1. Sb2OF8 (No. 13): r2SCAN+rVV10 calculated band gap 3.32 eV
2. HfZr2STe5 (Cm): sX-LDA density of states within about 0.2 eV of the Fermi level 0.170 states/eV per atom
3. C2H4Cl2 (No. 62): r2SCAN+rVV10 mean Bader basin volume (C) 8.7 Å³, mean Bader basin volume (H) 6.2 Å³, mean Bader basin volume (Cl) 28.6 Å³
4. CaNi2In2 (No. 12): r2SCAN formation energy -0.29 eV/atom
5. Y2Ga4Al3 (No. 64): r2SCAN field gradient Vzz (Y) 2.68 ×10²¹ V/m², field gradient's asymmetry (Y) 0.01
6. RbLiB2Cl8 (R-3): r2SCAN distance to the next valence band 0.00 eV
7. TaFeB3 (No. 63): r2SCAN elastic constant (C44) 204 GPa, elastic constant (C55) 242 GPa, elastic constant (C66) 206 GPa
8. Ti2Rh3In2 (No. 166): r2SCAN mean Bader charge (Ti) 1.49 e, mean Bader charge (Rh) -1.20 e, mean Bader charge (In) 0.31 e
9. Zr3O3N2 (Cm), O vacancy, site 2a at 0.9 0 0.55, in the growth that favours it most: r2SCAN with HSE06 band edges (remark: further charges may be stable) formation energy with Fermi level at valence band top (charge +2) -2.83 eV, formation energy with Fermi level at valence band top (charge 0) 2.27 eV
10. CdAlSbS (R3m), at 300 K: r2SCAN+rVV10 cubic forces at classical thermal displacements percent of harmonic 19, four phonon percent of heat carrying phonons scattering 18, tunnelling percent of conductivity 1
11. MgZr4In (No. 65): r2SCAN formation energy -0.17 eV/atom
12. Si0.745Ge0.255 (No. 227), random alloy: HSE06 calculated band gap 1.09 eV
13. TaNb2 (I4/mmm): r2SCAN elastic constant (C11) 269 GPa, elastic constant (C12) 138 GPa, elastic constant (C13) 147 GPa, elastic constant (C33) 266 GPa, elastic constant (C44) 31.0 GPa, elastic constant (C66) 29.4 GPa
14. AgCd2AlS4 (I-42m): r2SCAN highest phonon frequency 459 cm-1, highest longitudinal phonon frequency at gamma 459 cm-1, mean phonon frequency 201 cm-1, Debye temperature of the mean phonon frequency 386 K, widest phonon gap 61 cm-1, zero point energy 37.4 meV/atom
15. BaSrSbI (No. 160), Ge_Sb, 1 out of 7: HSE06 calculated widest gap near the Fermi level 0.851 eV, calculated gap between filled and empty levels 0.851 eV, net spin moment of the cell 1 μB, largest spin moment on one atom 0.269 μB
16. ScIn(PO4)2 (I-4m2), at 300 K: r2SCAN lattice thermal conductivity within one 100 nm grain (a) 6.2 W/(m K), lattice thermal conductivity within one 100 nm grain (b) 6.2 W/(m K), lattice thermal conductivity within one 100 nm grain (c) 7.9 W/(m K)
17. K2AuTeO6 (C2/m): HSE06 calculated gap of one spin 3.64 eV
18. BaCeAgSe2S (No. 63): r2SCAN+rVV10 nearest neighbours (Ag–S) 2.59 Å, nearest neighbours (Ag–Se) 2.62 Å, nearest neighbours (Ce–S) 2.87 Å, nearest neighbours (Ba–S) 3.17 Å
19. In3Se2S2 (No. 12): r2SCAN+rVV10 electrons per atom (filled shells, In 5s) 1.1, band centre from the Fermi level (filled shells, In 5s) -6.41 eV, electrons per atom (filled shells, In 5p) 1.5, electrons per atom (filled shells, Se 4p) 4.5, band centre from the Fermi level (filled shells, Se 4p) -3.69 eV, electrons per atom (filled shells, S 3p) 4.6
20. HgZn2Te3 (No. 44): LDA bulk modulus 52 GPa
21. URuSb2 (P4/nmm): r2SCAN nearest neighbours (Ru–Sb) 2.66 Å, nearest neighbours (Sb–Sb) 3.11 Å, nearest neighbours (U–Ru) 3.14 Å
22. Ba3ZnW2O9 (No. 5): HSE06 sizes of the largest moments within atomic spheres (W) 0.36 μB
23. La2Te(112) (No. 139): r2SCAN+rVV10 surface energy 0.88 J/m2
24. NaAgLiSb (No. 186), (0001)-plane biaxial strain: +1%, cell clamped out of plane: PET-OMat-S (machine-learned potential) lowest optical phonon at the zone centre (negative if imaginary) 23.64 cm⁻¹